- Ca5MgFe4(CO2)2(CO3)12 [P-1]: r²SCAN cell volume (Z = 1) 751.4 Å³
- BiAs9Te6 [R3m]: r²SCAN+rVV10 volume of the unit cell (hexagonal axes) 1248 Å³, number of formula units Z 3